{"compound": "δ′-NbN", "method": "DFT-PBEsol", "unit-cell volume [Å³]": 41.70, "number of atoms in the cell": 4}
{"compound": "hemimorphite (Zn4Si2O7(OH)2·H2O)", "method": "DFT-r2SCAN", "unit cell volume [Å³]": 459.6, "number of formula units Z": 2, "volume per atom [Å³]": 11.49}
{"compound": "RuB", "space_group": "P-6m2, no. 187", "method": "DFT-r2SCAN", "cell volume V [Å³]": 20.20, "number of atoms in the cell": 2}
{"compound": "Cr22VReO72", "space_group": "Pm", "method": "r2SCAN+rVV10", "unit cell volume (96 atoms) [Å³]": 1319, "volume per atom [Å³]": 13.74}
{"compound": "TiBa2O4", "space_group": "I4/mmm, no. 139", "method": "DFT-PBEsol", "volume of the unit cell (Z = 2) [Å³]": 211.4, "volume per atom [Å³]": 15.10}
{"compound": "Cd2TaHf3B6", "space_group": "P3m1, no. 156", "method": "DFT-r2SCAN", "cell volume V (12 atoms) [Å³]": 150.1}
{"compound": "In3Na", "space_group": "Pm-3m, no. 221", "method": "DFT-PBEsol", "conventional cell volume [Å³]": 97.63, "number of atoms in the cell": 4}
{"compound": "Sn3HfS3Se5", "space_group": "Pm, no. 6", "method": "PBE+D3(BJ)", "cell volume V (Z = 1) [Å³]": 291.8}
{"compound": "SrTi2O5", "space_group": "Cmcm", "method": "DFT-r2SCAN", "volume of the conventional unit cell [Å³]": 390.4, "number of atoms in the cell": 32}
{"compound": "delafossite ScCuO2", "space_group": "R-3m, no. 166", "method": "SevenNet-l3i5+D3(BJ) (machine-learned potential)", "unit cell volume (hexagonal axes) [Å³]": 152.4, "number of formula units Z": 3}
{"compound": "rocksalt YTe", "space_group": "Fm-3m, no. 225", "method": "DFT-PBEsol", "unit cell volume (Z = 4) [Å³]": 224.1, "volume per atom [Å³]": 28.02}
{"compound": "SrBaAsI", "space_group": "R3m, no. 160", "method": "r2SCAN+SOC", "cell volume V (hexagonal axes) [Å³]": 469.6, "number of formula units Z": 3}
{"compound": "Ga2ZnGeAs4", "space_group": "I-4, no. 82", "method": "DFT-r2SCAN", "cell volume (16 atoms) [Å³]": 362.1}
{"compound": "C15 Fe2Lu", "method": "PET-OMATPES (a learned potential that was trained on r2SCAN), at its own relaxed structure and not DFT's", "volume of the conventional unit cell [Å³]": 373.0, "number of atoms in the cell": 24, "volume per atom [Å³]": 15.54}
{"compound": "CuSr2F6", "space_group": "Cmce, no. 64", "method": "r2SCAN+rVV10", "unit cell volume [Å³]": 528.5, "number of formula units Z": 4, "volume per atom [Å³]": 14.68}
{"compound": "Sc2MgB6", "space_group": "P6/mmm, no. 191", "method": "DFT (LDA)", "conventional cell volume (Z = 1) [Å³]": 84.93}